DFT results

NaLiTcO4 (sodium lithium technetium oxide) [Cmcm] by r2SCAN -> me* 13.00 m_0
MnRhGeO6 [P42nm] by r²SCAN+U -> me* 5.90 m_0
C14H20Cl2N4O4 [P-1] by r²SCAN+rVV10 -> me* 10.00 m_0
Ca2VO4 [P21/c] by r²SCAN+U -> me* 9.60 m_0
Bi3In4S10 (bismuth indium sulfide) [P-1] by r2SCAN -> me* 0.42 m_0
KB4O6F [Cc] by r2SCAN -> me* 0.64 m_0
K2Li2ThO4 [C2/m] by HSE06 -> me* 0.57 m_0
ordered In0.8Ga0.2Sb [I-4] by HSE06 -> me* 0.02 m_0
Sr3Al2MoO9 (strontium aluminum molybdenum oxide) [P-3m1] by r2SCAN -> me* 1.50 m_0
Sr5Bi2OTe [P4/mmm], at 4.5 gigapascals by r2SCAN -> me* 0.22 m_0
GdTa6Cl18 (gadolinium tantalum chloride) [R-3] by r²SCAN+rVV10 -> me* 24.00 m_0
KHf2(AsO4)3 [R-3c] by r2SCAN -> me* 0.56 m_0